According to r2SCAN+rVV10, Y<sub>8</sub>Si<sub>3</sub>PTe<sub>3</sub> in No. 166 has a mean Bader charge (Y) of 1.62 e, a mean Bader charge (Si) of -2.21 e, a mean Bader charge (P) of -1.95 e and a mean Bader charge (Te) of -1.47 e.
At the DFT (PBEsol) level, Zr<sub>4</sub>Si<sub>2</sub>CN in No. 164 (fixed Ti<sub>4</sub>Si<sub>2</sub>CN cell) shows a density of states within about 0.2 eV of the Fermi level of 0.302 states/eV per atom, a shear modulus (Hill average) of 157.5 GPa, a Young's modulus (Hill average) of 416.4 GPa, an elastic constant C11 of 508.0 GPa, an elastic constant C12 of 283.5 GPa and an elastic constant C13 of 338.9 GPa.
At the PBEsol+DMFT at 600 K with a fixed double counting, paramagnetic level, Ti<sub>3</sub>MnFe<sub>2</sub>N in No. 216 (double counting: fixed, bands: pbesol, kelvin: 600) shows a paramagnet's gap by DMFT of 0.0 eV, a mass enhancement by DMFT of 2.00, an electronic heat capacity coefficient γ by DMFT, per formula unit of 66.7 mJ/(mol K²), a paramagnet's largest lasting local moment along one axis by DMFT of 1.25 μB and a largest instantaneous local moment along one axis by DMFT of 2.42 μB.
At the PET-OMat-S (machine-learned potential) level, Pt3ZnGa2 in P4/mmm shows a lowest optical phonon at the zone centre (negative if imaginary) of 38.09 cm⁻¹.
At the r2SCAN meta-GGA level, Mg<sub>2</sub>MnAu<sub>8</sub> in No. 12 shows a states at Fermi level with spin-orbit coupling of 0.27 per eV per atom.
According to r2SCAN meta-GGA, Ti<sub>5</sub>Ga<sub>2</sub>Sb in No. 140 has a states at the Fermi level of 0.78 per eV per atom.
According to r2SCAN+U, alpha-FeSO<sub>4</sub> in No. 63 (for T = 300 K) has a lattice thermal conductivity within one 100 nm grain (a) of 5.5 W/(m K), a lattice thermal conductivity within one 100 nm grain (b) of 3.5 W/(m K) and a lattice thermal conductivity within one 100 nm grain (c) of 4.1 W/(m K).
At the r2SCAN meta-GGA level, EuTl<sub>2</sub> in No. 194 shows an energy of formation of -0.44 eV/atom.
At the r2SCAN meta-GGA level, Sr3Pd7Zn2 in R-3m shows a volume of 19.3 Å³/atom.
According to HSE06+SOC, Ca4Sb2S in I-42d has a undoped Seebeck coefficient (a, 900 K) of 773 μV/K and a undoped Seebeck coefficient (c, 900 K) of -139 μV/K.
At the r2SCAN+U level, Tl2SrV3F12 in C2/m shows an electrons per atom (filled shells, F 2p) of 5.6 and a band centre from the Fermi level (filled shells, F 2p) of -6.40 eV.
According to r2SCAN+rVV10, K<sub>2</sub>NaErBr<sub>6</sub> in No. 14 (remark: 4f levels left out) has a calculated least direct gap of 5.23 eV.
According to r2SCAN meta-GGA, MgPbSn<sub>4</sub>Se<sub>6</sub> in No. 10 (shear strain of +3.6% between the [001] and [010] directions) has a lowest optical phonon at the zone centre (negative if imaginary) of -68.11 cm⁻¹.
According to r2SCAN meta-GGA, Ta6NiPt3 in Amm2 (remark: without LO-TO splitting) has a top optical phonon of 182 cm-1.
According to Tersoff (force field), 4H-SiC in P63mc (+3% shear strain between [0001] and [1-100]) has a lowest optical phonon at the zone centre (negative if imaginary) of 214.7 cm⁻¹.
At the r2SCAN+rVV10 level, amorphous silicon boron oxide (B/(Si+B) = 0.12) (remark: a learned potential made the glass; the cells have voids) shows a longitudinal speed of sound of 5.65 km/s and a transverse speed of sound of 3.37 km/s.
At the r2SCAN+U level, MgFeSn<sub>2</sub>O<sub>6</sub> (1-11) in No. 1 (O-terminated, with 2 O beneath) shows a mean surface energy of 1.12 J/m² and a mean tensile surface stress averaged over directions of 1.7 N/m.
At the r2SCAN+rVV10 level, GdGaO<sub>3</sub>(001) covered by Fe<sub>3</sub>Si(110) shows a shortest distance across of 2.03 Å and an interface dipole of 1.01 eV.
According to r2SCAN meta-GGA, Ag7ZnGa2Sn2 in Cmmm has a unscreened plasma energy of free electrons of 7.31 eV, a least unscreened plasma energy over polarisations of 6.73 eV, a lowest plasmon of 10.57 eV, a plasmonic quality −ε1/ε2 at 633 nm of 1.1, a sunlight absorbed by an opaque piece of 20 % and a daylight through a 10 nm film of 23 %.
At the r2SCAN meta-GGA level, Li<sub>3</sub>SrMnN<sub>3</sub> in No. 148 shows a fastest magnon speed of 15 km/s.
According to r2SCAN meta-GGA, ZnAl2As2Te in Pmn21 has a volume of 24.6 Å³/atom.
According to r2SCAN meta-GGA, SrZrNbIr<sub>2</sub> in No. 119 has an interband ε2 (0.5 eV) of 48, an interband ε2 (0.75 eV) of 40, an interband ε2 (1 eV) of 27, an interband ε2 (1.25 eV) of 17, an interband ε2 (1.5 eV) of 16 and an interband ε2 (2 eV) of 13.
According to r2SCAN meta-GGA, Li<sub>2</sub>Mg<sub>2</sub>PdAuGa<sub>2</sub> in No. 115 has a daylight through a 10 nm film of 76 %, a width of hyperbolic range of 0.00 eV and a mean interband ε2 from 800 to 2500 nm of 15.
According to HSE06 hybrid DFT, BaCaS<sub>2</sub> in No. 166 has a lowest optical phonon at the zone centre (negative if imaginary) of 105.2 cm⁻¹.
At the r2SCAN meta-GGA level, Zr<sub>2</sub>Co<sub>3</sub>Zn in No. 166 shows a colour CIELAB (L*) of 80, a colour CIELAB (a*) of 0.00, a colour CIELAB (b*) of 1 and a colour CIELAB (C*) of 1.
At the r2SCAN+rVV10 level, C5H8LiNO4 in P1 shows an electrons per atom (filled shells, C 2p) of 2.4, a band centre from the valence band top (filled shells, C 2p) of -4.73 eV, an electrons per atom (filled shells, O 2p) of 4.8, a band centre from the valence band top (filled shells, O 2p) of -2.60 eV, an electrons per atom (filled shells, N 2p) of 3.9 and a band centre from the valence band top (filled shells, N 2p) of -6.74 eV.
According to r2SCAN+D3(BJ), Ta<sub>6</sub>Te<sub>3</sub>S in No. 38 ([010] axis strained uniaxially by -1%) has a volume of 21.3 Å³/atom.
According to r2SCAN meta-GGA, Bi2ZnPdO6 in R3 has a largest shear thickness coupling k2 of 38.9 %, a largest clamped film e31f of 3.95 C/m² and a largest harvesting figure of 31.4 GPa.
According to M05-2X, Cs<sub>4</sub>Pb<sub>4</sub>I<sub>3</sub>Cl<sub>9</sub> in No. 6 (+3% biaxial strain parallel to (100), zero out-of-plane strain) has a calculated band gap of 5.89 eV.
According to r2SCAN+rVV10, Rb<sub>2</sub>Pb<sub>2</sub>Se<sub>2</sub>S in No. 12 has an energy above hull of 73 meV/atom, a cohesive energy of 3.22 eV/atom, a density of 5.16 g/cm³ and a formation energy with spin-orbit coupling of -0.835 eV/atom.
At the r2SCAN meta-GGA level, Sc<sub>3</sub>AlO<sub>6</sub> in No. 148 shows a bulk modulus of 194 GPa.
According to r2SCAN+SOC, C in R-3m (remark: The undoped crystal's own electrons and holes change the coefficient by 10 μV/K or more up to 10²⁰ per cm³ at 300 K, up to 10²⁰ at 600 K and up to 10²⁰ at 900 K, and the second set's often at heavier doping and lower temperature too. Those values, of which some even have their sign reversed, hang on the overlap, and on giving electrons and holes the same relaxation time. r2SCAN can close a real gap. HSE06 gives these bands no gap) has a undoped conductivity over relaxation time (a, 300 K) of 25 ×10¹⁸ per Ω m s, a undoped conductivity over relaxation time (a, 600 K) of 38 ×10¹⁸ per Ω m s, a undoped conductivity over relaxation time (a, 900 K) of 48 ×10¹⁸ per Ω m s, a undoped conductivity over relaxation time (c, 300 K) of 1.6 ×10¹⁸ per Ω m s, a undoped conductivity over relaxation time (c, 600 K) of 2.2 ×10¹⁸ per Ω m s and a undoped conductivity over relaxation time (c, 900 K) of 2.9 ×10¹⁸ per Ω m s.